1. NpOCl in #166: r2SCAN+rVV10 shifted to the HSE06 gap theoretical absorption onset energy minus bandgap 0.10 eV, lowest photon energy with direct absorption coefficient α_dir ≥ 10 μm⁻¹ 2.52 eV, direct absorption coefficient at 589 nm 0.00 per μm, theoretical maximum power conversion efficiency of a 0.5 μm thick solar cell from direct absorption 13.3 %
2. Sr2Fe(PO4)3 in C2/c: r2SCAN+U shifted to the HSE06 gap theoretical absorption onset energy minus bandgap 0.02 eV, lowest photon energy with direct absorption coefficient α_dir ≥ 10 μm⁻¹ 2.06 eV, theoretical maximum power conversion efficiency of a 0.5 μm thick solar cell from direct absorption 22.6 %
3. potassium mercury fluoride KHgF6 in #2: r2SCAN shifted to the HSE06 gap theoretical absorption onset energy minus bandgap 0.03 eV, lowest photon energy with direct absorption coefficient α_dir ≥ 10 μm⁻¹ 2.36 eV, direct absorption coefficient at 589 nm 0.00 per μm, theoretical maximum power conversion efficiency of a 0.5 μm thick solar cell from direct absorption 17.2 %
4. InCs4SbCl12 in #123: r2SCAN+rVV10 shifted to the HSE06 gap theoretical absorption onset energy minus bandgap 0.28 eV, lowest photon energy with direct absorption coefficient α_dir ≥ 10 μm⁻¹ 6.04 eV, direct absorption coefficient at 589 nm 0.00 per μm, theoretical maximum power conversion efficiency of a 0.5 μm thick solar cell from direct absorption 11.8 %
5. zinc manganese selenide ZnMnSe2 in #160: r2SCAN shifted to the HSE06 gap theoretical absorption onset energy minus bandgap 0.29 eV, lowest photon energy with direct absorption coefficient α_dir ≥ 10 μm⁻¹ 3.40 eV, direct absorption coefficient at 589 nm 0.00 per μm, theoretical maximum power conversion efficiency of a 0.5 μm thick solar cell from direct absorption 9.4 %
6. Np2O2IBr in #99: r2SCAN+rVV10 shifted to the HSE06 gap theoretical absorption onset energy minus bandgap 0.44 eV, lowest photon energy with direct absorption coefficient α_dir ≥ 10 μm⁻¹ 2.97 eV, direct absorption coefficient at 589 nm 0.00 per μm, theoretical maximum power conversion efficiency of a 0.5 μm thick solar cell from direct absorption 6.7 %
7. cesium lead mercury chloride Cs3PbHg2Cl9 in #164: r2SCAN+rVV10 shifted to the HSE06 gap theoretical absorption onset energy minus bandgap 1.47 eV, lowest photon energy with direct absorption coefficient α_dir ≥ 10 μm⁻¹ 2.91 eV, direct absorption coefficient at 589 nm 0.00 per μm, theoretical maximum power conversion efficiency of a 0.5 μm thick solar cell from direct absorption 4.0 %
8. Ag5PSe4Cl2 in #38: r2SCAN shifted to the HSE06 gap theoretical absorption onset energy minus bandgap 0.44 eV, lowest photon energy with direct absorption coefficient α_dir ≥ 10 μm⁻¹ 2.84 eV, direct absorption coefficient at 589 nm 0.011 per μm, theoretical maximum power conversion efficiency of a 0.5 μm thick solar cell from direct absorption 13.2 %